LDA predicts that cubic NiIn2O4 in Fd-3m (remark: another spin order may be lower) has a magnetic moment per formula unit of 2.00 μB.

r2SCAN gives trirutile V2WO6 a magnetic moment of 0.00 μB per formula unit.

r2SCAN predicts that Li8Te3S in I4/mmm has a net magnetic moment per f.u. of 0.00 Bohr magnetons.

r2SCAN predicts that rhombohedral Li3Sc5Te8 in R-3m has a net magnetic moment of 0.00 μB per formula unit.

r2SCAN+U predicts that orthorhombic Ag2NiScF7 in Imm2 has a net magnetic moment of 0.00 μB/formula unit.

r2SCAN predicts that rhombohedral CaRh4O8 in R-3m has a net magnetic moment of 0.00 μB per formula unit.

r2SCAN gives tetragonal Ag2MgAsS4 in I-4 a total spin moment of 0.78 μB per formula unit.

r2SCAN+rVV10 predicts that trigonal PdCrSe3 in P3 (remark: the magnetic order is undecided) has a total spin moment per formula unit of 2.98 μB.